Calculated properties

In1 Mg3 Zn2 in P4/mmm by HSE (remark: doubtful: it includes the strain energy of another functional's geometry) => E_f -0.07 eV per atom
Cr1 Ga2 Mn1 Pd4 in P4/mmm by r²SCAN => absolute value of the nuclear quadrupole coupling constant of manganese 7.99 MHz, position of the highest-frequency peak in the manganese NQR spectrum 2.40 MHz, principal EFG component Vzz at the Pd site 3.87 ×10²¹ V/m², Pd quadrupolar asymmetry parameter ηQ 0.22, absolute value of the nuclear quadrupole coupling constant of palladium 61.8 MHz, position of the highest-frequency peak in the palladium NQR spectrum 18.4 MHz
Ge2 Rh5 Sc2 Zr1 in P4/mbm by r²SCAN => calculated electronic band gap 0.00 eV
Cu1 Ga1 Mg2 S4 (101) surface in I-42m by r²SCAN => surface energy σ 0.67 J/m²
magnesium sulphate in I-4 by r²SCAN => shear modulus of elasticity 8 GPa, Young's modulus E 20 GPa
InAlAs2 in Pna21 by r²SCAN => D_calc 4.76 g/cm³, E_hull (compound itself excluded from the hull) 7 meV atom⁻¹, cohesive energy (E_coh) 3.43 eV per atom
2H delafossite copper gallium oxide, at 300 kelvin by r²SCAN => third- to second-order force ratio F3/F2 in percent at classical thermal displacements 17, four-phonon share of heat-carrying phonon scattering in per cent 9, percentage of κ_lat carried by phonon coherences 1
Cu1 Li4 Si1 in P4/mmm, constrained to the Au4CuSi lattice by r2SCAN+SOC => calculated electronic band gap 0.00 eV
Ag1 Sb1 Sn1 in P4/nmm by r2SCAN+rVV10 => mean density of states in a window of roughly ±0.2 eV centred on EF 0.314 states/eV per atom
Al4 Zn5 in I4/mmm by r²SCAN => reflectivity at 450 nm 85 %, reflectivity at 550 nm 75 %, reflectivity at 633 nm 73 %, reflectivity at 650 nm 74 %
O6 Pb4 Ti1 in Cc, free carriers (electrons) by r2SCAN with spin–orbit coupling => thermopower at 600 K for a doping level of 1e+18 cm⁻³ -644 uV/K, thermopower at 600 K for a doping level of 1e+19 cm⁻³ -446 uV/K, thermopower at 600 K for a doping level of 1e+20 cm⁻³ -250 uV/K, thermopower at 600 K for a doping level of 1e+21 cm⁻³ -66 uV/K
monolayer PtS2 on Re(0001) by r2SCAN+rVV10 with HSE06 band edges (remark: this method failed a lab check: a barrier's change between two contacts, against spectra) => n-type Schottky barrier height 1.249 eV, p-type Schottky barrier height 1.401 eV